{"compound": "L10 MnIr", "space_group": "P4/mmm, No. 123", "system": "single cobalt impurity atom", "method": "r2SCAN", "remark": "it replaces Ir; with a chemical potential of -0.66 eV for the replaced atom", "heat of solution with respect to the pure elemental solute [eV]": 0.07}